Computed values

SbTe2 (P-3m1) | rev-vdW-DF2 | volume of the conventional unit cell: 95.58 Å³ | number of formula units Z: 1
GeSi7 (No. 115) | DFT (LDA) | cell volume: 161.9 Å³ | number of formula units Z: 1